## BiGa₈V₇O₂₄ (P-3m1)
r²SCAN+U results
remark: the magnetic order is undecided
total magnetic moment per formula unit: 14.0 μB

## BaSiP2 (I-42d)
r²SCAN results
magnetic moment: 0.00 μB per formula unit

## InAl₃Sb₄ (I-42m)
r²SCAN+rVV10 results
total magnetic moment per formula unit: 0.00 μB

## HfVSe₃Te (Pm)
HSE06+D3(BJ) results
remark: another spin order may be lower
total magnetic moment per formula unit: 1.38 μB

## ZnMn₂TiO₆ (R3)
LDA results
remark: another spin order may be lower
total magnetic moment: 1.98 μB per formula unit

## ZrVSbO₇ (P-1)
r²SCAN+rVV10 results
total magnetic moment per formula unit: 0.00 μB

## ZnGeN₂ (P-4m2)
r²SCAN results
magnetic moment: 0.00 μB/formula unit

## Er₂Fe₃Si₅ (P4/mnc)
r²SCAN results
remark: 4f moments left out; the magnetic order is undecided
total magnetic moment: 0.00 μB per formula unit